Within r2SCAN+U+rVV10, TlHg₂MnCl₈ [P1̄] is found to have an E_hull of 65 meV per atom, a D_calc of 5.14 g/cm³ and a ΔEf with SOC of -0.956 eV per atom.
Y₂ZrSe₅ [Pnma] was studied in r2SCAN, where its E_hull equals 42 meV per atom, its energy of cohesion equals 5.24 eV per atom and its D_calc equals 5.87 g/cm³.
Within r2SCAN+rVV10, BaPaBr₆ [C2/m] is found to have an E_hull of 57 meV per atom, an energy of cohesion of 4.20 eV per atom, a D_calc of 4.59 g/cm³ and a ΔEf with SOC of -1.953 eV per atom.
Within r2SCAN, LiAg2AsS4 [I-42m] is found to have an E_hull of 16 meV per atom, an energy of cohesion of 3.15 eV per atom and a D_calc of 3.97 g/cm³.
Rb₂SrCr₂O₈ [R3̄m] was studied in r2SCAN, where its E_hull equals 0.0 meV per atom, its energy of cohesion equals 4.87 eV per atom and its D_calc equals 3.93 g/cm³.
Within r2SCAN, Ba₃SeO₆ [R3̄] is found to have an E_hull of 2 meV per atom, an energy of cohesion of 4.79 eV per atom and a D_calc of 6.15 g/cm³.
La₃YbCu₂O₈ [P4mm] was studied in r2SCAN+U, where its E_hull equals 29 meV per atom and its D_calc equals 7.31 g/cm³.
Within r2SCAN+rVV10, C₇H₃AsF₈N₄S₃ [P1̄] is found to have an E_hull of 275 meV per atom, an energy of cohesion of 4.50 eV per atom and a D_calc of 2.35 g/cm³.
GaOF [Fddd] was studied in r2SCAN, where its E_hull equals 86 meV per atom, its energy of cohesion equals 4.55 eV per atom and its D_calc equals 5.93 g/cm³.
Within r2SCAN, K₂CdSiO₄ [Pca2₁] is found to have an E_hull of 1 meV per atom, an energy of cohesion of 4.57 eV per atom and a D_calc of 3.73 g/cm³.
BaAg₂GeTe₃S [P1] was studied in r2SCAN+rVV10, where its E_hull equals 49 meV per atom, its energy of cohesion equals 3.56 eV per atom, its D_calc equals 5.85 g/cm³ and its ΔEf with SOC equals -0.655 eV per atom.
tetragonal CsAuI₃ perovskite [I4/mmm] was studied in r2SCAN+rVV10, where its E_hull equals 0.0 meV per atom, its energy of cohesion equals 2.61 eV per atom, its D_calc equals 5.83 g/cm³ and its ΔEf with SOC equals -0.804 eV per atom.
Within r2SCAN, PZT 60/40 (Pb₅Zr₃Ti₂O₁₅) [Cmm2] is found to have an E_hull of 31 meV per atom, an energy of cohesion of 5.96 eV per atom, a D_calc of 7.83 g/cm³ and a ΔEf with SOC of -2.569 eV per atom.
TlGeAsO6 [P312] was studied in r2SCAN, where its E_hull equals 0.0 meV per atom, its energy of cohesion equals 4.25 eV per atom, its D_calc equals 7.48 g/cm³ and its ΔEf with SOC equals -1.361 eV per atom.
Within r2SCAN+U, Mn₂AlO₄ [Pnma] is found to have an E_hull of 95 meV per atom and a D_calc of 4.25 g/cm³.
Within r2SCAN, copper(II) hexafluorotitanate (CuTiF₆) [C2/c] is found to have an E_hull of 10 meV per atom, an energy of cohesion of 4.70 eV per atom and a D_calc of 3.86 g/cm³.